Q: What does DFT-HSE06 give for F on O's site next to interstitial F in bixbyite In2O3 (space group Ia-3) (remark: F_i can rearrange into a lower defect)?
A: The pair binding energy (Fermi level in the middle of the gap, positive if bound) is 0.87 eV, the pair binding energy (Fermi level at the conduction band minimum, positive if bound) is 0.87 eV and the pair binding energy (neutral pair from neutral constituents, positive if bound) is 2.48 eV.

Q: What does PBE0 give for the complex formed by a F interstitial defect and Al incorporated on the Si sublattice in low quartz (silica) (remark: Al_Si–F_i(0) can rearrange into a lower defect; Al_Si–F_i can rearrange into a lower defect; F_i can rearrange into a lower defect)?
A: The pair binding energy (Al_Si⁰ + Fᵢ⁰ -> (Al_Si–Fᵢ)⁰, positive if bound) is 1.54 eV.